First-principles data

Compound, Space group, Functional, Result
lead (Pb), I4/mmm, PET-MAD-S 1.6 (machine-learned potential), cell volume V 62.66 Å³; number of atoms in the cell 2; volume per atom 31.33 Å³
CsCl-type MnNi, -, r²SCAN, cell volume V 24.94 Å³; number of formula units Z 1